DFT results

formula; symmetry; theory; result
O4SiSn; Cmmm, No. 65; PBEsol; "unit cell volume 119.2 Å³; number of formula units Z 2; volume per atom 9.934 Å³"
CuCr5Se8; F-43m; r2SCAN; "unit cell volume 1153 Å³; number of atoms in the cell 56"
Mo3RbTe3; P6_3/m, No. 176; PBEsol; unit cell volume (Z = 2) 380.2 Å³
BiSb7; Pm, No. 6; r2SCAN+rVV10; "unit cell volume 251.1 Å³; number of formula units Z 1"
Heusler Rh2MnGe; Fm-3m; HSEsol; "unit cell volume 214.7 Å³; number of formula units Z 4; volume per atom 13.42 Å³"
Nb4O5; P42/nmc; r2SCAN; "unit cell volume (18 atoms) 213.7 Å³; volume per atom 11.87 Å³"
monoclinic Ga2O3; -; SevenNet-l3i5 (machine-learned potential); unit cell volume (Z = 4) 219.2 Å³
Ir3Ni; P-6m2, No. 187; MACE-MPA-0 (machine-learned potential); unit cell volume (4 atoms) 54.95 Å³
ordered MgSe0.5S0.5; P-4m2, No. 115; r2SCAN; "unit cell volume 97.28 Å³; number of atoms in the cell 4; volume per atom 24.32 Å³"
chalcopyrite AgAlS2; I-42d; PET-OMAD-S (machine-learned potential); "unit cell volume 331.1 Å³; number of formula units Z 4"
Nb2C; P-3m1; r2SCAN; "unit cell volume 42.36 Å³; number of formula units Z 1; volume per atom 14.12 Å³"
CoCu3O6V2; C2, No. 5; PBE+U; "unit cell volume 281.8 Å³; number of formula units Z 2"
FeNi4; I4/m, No. 87; r2SCAN; "unit cell volume 107.8 Å³; number of atoms in the cell 10"
HgReCl6; P-31c; r2SCAN+rVV10; unit cell volume (Z = 2) 422.9 Å³
ReO2Br2; I4/mmm; r2SCAN+rVV10; unit cell volume (10 atoms) 209.9 Å³
EuO; Fm-3m, No. 225; PBEsol; "unit cell volume (Z = 4) 122.6 Å³; volume per atom 15.32 Å³"
BiSb3Se2Te4; Cm; PET-OMat-S+D3(BJ) (machine-learned potential); "unit cell volume (20 atoms) 608.8 Å³; volume per atom 30.44 Å³"
AlGaIn2S6; P-6m2, No. 187; PBEsol; "unit cell volume 206.3 Å³; number of formula units Z 1"
In2Mg2Sr; I4/mmm, No. 139; PBEsol; "unit cell volume 274.1 Å³; number of atoms in the cell 10"
LaMnO4; I4_1/amd, No. 141; r2SCAN+U; "unit cell volume 358.1 Å³; number of atoms in the cell 24; volume per atom 14.92 Å³"
As3AuSiSn2; Cm, No. 8; r2SCAN+rVV10; unit cell volume (Z = 2) 347.8 Å³
BeH3Li; Pnma, No. 62; PBE; "unit cell volume 124.6 Å³; number of formula units Z 4; volume per atom 6.230 Å³"
YRu2GeSi; I4mm; r2SCAN; unit cell volume (Z = 2) 170.7 Å³
CGdRe2Si; Cmcm, No. 63; r2SCAN; unit cell volume (20 atoms) 312.6 Å³